Mg8Pt2Sn (C2/m) was studied in r2SCAN, where its shear elastic modulus equals 26.5 GPa, its Young's modulus (Y) equals 68.8 GPa, its ν equals 0.30, its mass density equals 5.30 g cm⁻³, its incompressibility K equals 54.6 GPa and its elastic anisotropy index Aᵁ equals 1.3. PtRhSbO6 (P-31c) was studied in r2SCAN, where its shear elastic modulus equals 104 GPa, its Young's modulus (Y) equals 268 GPa, its ν equals 0.29, its mass density equals 8.71 g cm⁻³, its incompressibility K equals 202 GPa and its elastic anisotropy index Aᵁ equals 0.55. Within r2SCAN, FeGe2 (C2/m, monoclinic) is found to have a shear elastic modulus of 21 GPa and a Young's modulus (Y) of 57 GPa. Within r2SCAN+U, Mg4Mo3O12 (Pnma) is found to have a shear elastic modulus of 53 GPa and a Young's modulus (Y) of 134 GPa.